Ca₃Zn₃BiAs₂H₃ in R3
functional: PBEsol+D3
hole eff. mass (directional harmonic avg.): 0.553 m_0

Cs₂Cd₂OSe₂ in C2/m
functional: EV93
hole eff. mass (directional harmonic avg.): 0.905 m_0